Crystal	Symmetry	Method	Calculated direct band gap [eV]	Density [g/cm³]
Y11MnGa20O48	C2	r²SCANh	2.34	5.80